We ran hybrid DFT (HSE06) on Cu4SiGeS6 (P1) and found that its unit cell volume is 217.4 Å³ and its number of atoms in the cell is 12.
When monoclinic HgMg₇S₆Se₂ (Cm) is calculated with DFT-PBE, the volume of the conventional unit cell (32 atoms) is 782.6 Å³.
We ran DFT-PBEsol on monoclinic CoIrPt₄Al₈ (C2/m) and found that its volume of the unit cell (Z = 2) is 414.6 Å³.
When NaLiMn2F6 (R3) is calculated with r²SCAN+U, the volume of the unit cell (hexagonal axes) is 362.1 Å³ and the number of atoms in the cell is 30.
We ran DFT (r2SCAN) on orthorhombic Zr₃Zn₅ (Amm2) and found that its unit cell volume is 279.7 Å³, its number of formula units Z is 2 and its volume per atom is 17.48 Å³.
We ran SevenNet-0 (machine-learned potential) on MgVO3 (Cmcm) and found that its cell volume V is 290.3 Å³ and its number of formula units Z is 4.
We ran DFT-PBEsol on tetragonal CaAu₂In (I4/mmm) and found that its cell volume is 164.9 Å³ and its number of formula units Z is 2.
When PdP2 (C2/c) is calculated with DFT-PBEsol, the volume of the unit cell is 196.7 Å³ and the number of formula units Z is 4.
We ran PET-OMat-S (machine-learned potential) on CsCd4P3 (R-3m) and found that its unit-cell volume (hexagonal axes) is 648.0 Å³ and its number of formula units Z is 3.
When hexagonal HfZrCu₂Ga₂ (P6̄m2) is calculated with hybrid DFT (HSE06), the unit cell volume (12 atoms) is 197.8 Å³ and the volume per atom is 16.49 Å³.
We ran r²SCAN+rVV10 on orthorhombic CuTiSbS₄ (Imma) and found that its unit cell volume (Z = 4) is 552.4 Å³ and its volume per atom is 19.73 Å³.
When Y2CrAlO6 (P4/mmm) is calculated with AM05 (remark: not the ground state), the volume of the conventional unit cell is 103.5 Å³, the number of atoms in the cell is 10 and the volume per atom is 10.35 Å³.
When triclinic Cu₃AgAl₃ (P1) is calculated with PET-MAD-S 1.6 (machine-learned potential), the cell volume V (7 atoms) is 96.76 Å³.
When trigonal Ga₃B₃As₄Bi₂ (P3m1) is calculated with DFT (r2SCAN), the conventional cell volume (12 atoms) is 251.8 Å³.
We ran DFT-PBEsol on rhombohedral MgSc₂Hf (R3̄m) and found that its cell volume V (hexagonal axes, Z = 3) is 272.7 Å³ and its volume per atom is 22.72 Å³.
When cubic magnesium orthogermanate (Mg₂GeO₄) (Fd3̄m) is calculated with DFT (r2SCAN), the cell volume is 561.1 Å³, the number of atoms in the cell is 56 and the volume per atom is 10.02 Å³.
We ran HSEsol on Mg12Cd4Te15S (R3m) and found that its unit cell volume (hexagonal axes) is 3130 Å³ and its number of atoms in the cell is 96.
When tetragonal Ti₂AlSb₃ (P4̄m2) is calculated with optB88-vdW, the unit cell volume is 124.5 Å³ and the number of formula units Z is 1.
We ran RPBE on hexagonal CaY₆Ag (P6̄m2) and found that its cell volume is 257.5 Å³ and its number of atoms in the cell is 8.
When P8Se3S (P1) is calculated with HSE06+D3(BJ), the volume of the conventional unit cell is 256.3 Å³, the number of formula units Z is 1 and the volume per atom is 21.35 Å³.
When delafossite-type CuNbN₂ is calculated with DFT (LDA), the volume of the unit cell (hexagonal axes, Z = 3) is 143.2 Å³.
When Ag3BiSe4 (C2/m) is calculated with r²SCAN+rVV10, the volume of the unit cell (16 atoms) is 363.4 Å³ and the volume per atom is 22.71 Å³.
We ran DFT (r2SCAN) on cubic Ni₂TaGa (Fm3̄m) and found that its volume of the conventional unit cell (Z = 4) is 207.5 Å³ and its volume per atom is 12.97 Å³.
We ran DFT-PBE on orthorhombic RbTl₂I₃ (Fmmm) and found that its unit cell volume (72 atoms) is 5318 Å³ and its volume per atom is 73.86 Å³.